{"formula": "Ce(NH3)6(BH4)3", "sg": "P21212", "xc": "r2SCAN+rVV10", "depth of the opposite-spin VBM below the overall VBM [eV]": 3.21, "energy separation between the spin-up and spin-down conduction band minima [eV]": 0.85}
{"formula": "Ag2SiS3", "sg": "P21/c, No. 14", "xc": "r²SCAN", "K/G": 3.05, "longitudinal sound velocity vL [km s⁻¹]": 3.71, "S-wave velocity VS [km s⁻¹]": 1.77, "vm [km s⁻¹]": 2.00, "θD [K]": 214, "κL,min [W/m·K]": 0.52}
{"formula": "La2Pd3CuAs4", "sg": "P-4m2", "xc": "r²SCAN", "imaginary part of the interband dielectric function at 0.5 eV": 56, "imaginary part of the interband dielectric function at 0.75 eV": 44, "imaginary part of the interband dielectric function at 1 eV": 25, "imaginary part of the interband dielectric function at 1.25 eV": 18, "imaginary part of the interband dielectric function at 1.5 eV": 12, "imaginary part of the interband dielectric function at 2 eV": 13}
{"formula": "La4Zr3O12", "sg": "P-1", "xc": "HSE", "computed smallest valence-to-conduction band separation at the same k-point [eV]": 5.28, "computed E_gap with SO coupling [eV]": 5.21}
{"formula": "Sc5S6", "sg": "C2/m, No. 12", "case": "(1 3 1) facet, terminated by Sc5S6 over Sc5S6", "xc": "r²SCAN", "mean of the two principal surface stresses (tension positive) [N/m]": 1.4}
{"formula": "CoCa3C4", "sg": "C2/m, No. 12", "xc": "r²SCAN", "shear modulus [GPa]": 35.2, "elastic modulus (E) [GPa]": 90.9, "negative ratio of transverse to axial strain": 0.29, "D_calc [g/cm³]": 3.08, "bulk modulus under hydrostatic loading [GPa]": 70.6, "universal anisotropy": 2.7}
{"formula": "HgSrI2", "sg": "R-3m, No. 166", "xc": "r2SCAN+rVV10", "mean Bader charge on strontium atoms [e]": 1.53, "mean Bader charge on mercury atoms [e]": -0.02, "mean Bader charge on iodine atoms [e]": -0.76}
{"formula": "Fe4O21As3", "sg": "Cmm2, No. 35", "xc": "HSE", "computed band gap Eg [eV]": 2.75}